Within r²SCAN + spin-orbit coupling, p-type conduction in Ba₆Mg₇F₂₆ (Immm) (remark: The holes are so heavy that they may hop rather than move in bands, which the calculation assumes) is found to have a S (300 K, doping 1e+18 cm⁻³) of 710 uV/K, a S (300 K, doping 1e+19 cm⁻³) of 512 uV/K, a S (300 K, doping 1e+20 cm⁻³) of 313 uV/K and a S (300 K, doping 1e+21 cm⁻³) of 108 uV/K.
Within GW (G₀W₀@r²SCAN), MgCdTeSe (R3m) is found to have a theoretical minimum direct band gap of 2.30 eV, a quasi-particle pole strength at the valence band top of 0.78, a quasi-particle pole strength at the conduction band bottom of 0.81, a theoretical energy gap including spin-orbit interaction of 2.04 eV and a theoretical spin-orbit-corrected direct band-gap energy of 2.04 eV.
Within r²SCAN, NpAsS (P2₁/m) is found to have a compression modulus of 76 GPa.
non-crystalline Ge₀.₄₃Te₀.₃Si₀.₂₇ was studied in r²SCAN (remark: a learned potential made the glass), where its static relative permittivity ε_r equals 19.039.
Within r²SCAN, LaAgInGa₂ (I4̄m2) is found to have a compression modulus of 77 GPa.
Within r²SCAN, YZn₂Al₂ (I4/mmm) is found to have an average DOS within approximately ±0.2 eV of the Fermi level of 0.259 states/eV per atom, a polarization-averaged intraband plasma energy of 4.951 eV, a bare in-plane plasma frequency ω_p,ab of 5.355 eV, a Drude ħω_p (c-axis component) of 4.022 eV, an orientationally averaged ρλ figure of merit of 17.38 10⁻¹⁶ Ω m² and a ρλ figure of merit for basal-plane transport of 15.93 10⁻¹⁶ Ω m².
Within r²SCAN+D3(BJ), ZrSnS4 (C2/m) is found to have a V/N of 23.1 A^3/atom.
wurtzite indium(III) nitride was studied in revPBE, where its compression modulus equals 115 GPa. Experimentally, InN (P63mc) has a bulk modulus of 125.5 GPa (wurtzite, fitted with unusually high pressure derivative 12.7, angle-dispersive X-ray diffraction).
Within r²SCAN+rVV10, tellurium(IV) oxide (C2/c) is found to have a gravimetric heat capacity at constant volume (298 K) of 0.358 J/(g K).
C₅H₉CuNO₅ (P1̄) was studied in r²SCAN+rVV10, where its energy above the ground-state hull equals 197 meV per atom, its cohesion energy equals 4.51 eV atom⁻¹ and its density equals 1.97 g/cc.
Within r²SCAN, AgVTeO₅ (P2₁/c) is found to have an elastic constant C44 of 16.0 GPa, an elastic constant C55 of 27.5 GPa, an elastic constant C66 of 20.2 GPa, an elastic constant C15 of 7.4 GPa, an elastic constant C25 of 3.7 GPa and an elastic constant C35 of 11.8 GPa.
TiW (Pmmn) was studied in r²SCAN, where its spectral width of the hyperbolic regime equals 0.00 eV and its interband ε_2 averaged over 800–2500 nm equals 45.